Calculations on FePd2Se2 [Ibam] with r2SCAN (remark: other calculations of this phase find no net moment) yield a total spin moment of 1.34 μB/formula unit.

Calculations on Y3Ta5C7 [R3m, No. 160] with PBE yield a total spin moment of 0.00 μB/formula unit.

With r2SCAN, we obtain for Fe7Co7Si2 [P-43m, No. 215] a total spin moment of 29.91 μB/formula unit.

Calculations on KBa2VO5 [I4/mcm] with r2SCAN+rVV10 yield a total spin moment of 0.00 μB/formula unit.

With r2SCAN, we obtain for Sr4La5In5Ta2O24 [P-1, No. 2] a total spin moment of 0.00 μB/formula unit.

Calculations on CoGe2I6 [C2/m, No. 12] with HSE06 (remark: another spin order may be lower) yield a total spin moment of 3.00 μB/formula unit.

Calculations on Cr4Re [I4/m] with r2SCAN yield a total spin moment of 0.00 μB/formula unit.

Calculations on TiPdSn [P-62m, No. 189] with r2SCAN yield a total spin moment of 0.00 μB/formula unit.

Calculations on HfZrCo4Si2 [P-1] with r2SCAN yield a total spin moment of 0.00 μB/formula unit.

With r2SCAN, we obtain for NbCr2P2 [P-3, No. 147] a total spin moment of 0.00 μB/formula unit.

With r2SCAN, we obtain for LiPt3O6 [Cmmm, No. 65] (remark: the magnetic order is undecided) a total spin moment of 0.62 μB/formula unit.

Calculations on Sr2ZrRuO6 [I4/m] with LDA (remark: another spin order may be lower) yield a total spin moment of 2.03 μB/formula unit.

With SCAN, we obtain for Sr2MnO4 [I4/mmm, No. 139] (remark: other calculations of this phase find no net moment) a total spin moment of 3.02 μB/formula unit.

Calculations on ScRhW3O12 [R-3, No. 148] with r2SCAN yield a total spin moment of 0.00 μB/formula unit.

With r2SCAN, we obtain for Sc6NpO12 [R-3, No. 148] (remark: the magnetic order is undecided) a total spin moment of 1.00 μB/formula unit.

With r2SCAN, we obtain for MgSc8In22TcS48 [P1] (remark: the magnetic order is undecided) a total spin moment of 3.00 μB/formula unit.

With r2SCAN, we obtain for BaLaGa3O7 [Cmm2] a total spin moment of 0.00 μB/formula unit.

With LDA+U, we obtain for cesium tetrabromomanganate(II) (Cs2MnBr4) [I4/mmm, No. 139] (remark: not the ground state) a total spin moment of 5.00 μB/formula unit.

With r2SCANh, we obtain for NaSr5GeSe5 [Pm, No. 6] a total spin moment of 0.00 μB/formula unit.

Calculations on ZnAl4As4Se [R3m, No. 160] with r2SCAN+rVV10 yield a total spin moment of 0.00 μB/formula unit.

Calculations on Ta2O2N [C2, No. 5] with r2SCAN yield a total spin moment of 0.00 μB/formula unit.

With r2SCAN+rVV10, we obtain for WTeSe [C2/m, No. 12] a total spin moment of 0.00 μB/formula unit.

With r2SCAN+rVV10, we obtain for K2TiV2O8 [P-3m1] a total spin moment of 0.00 μB/formula unit.

Calculations on YScZrO5 [P1, No. 1] with r2SCAN yield a total spin moment of 0.00 μB/formula unit.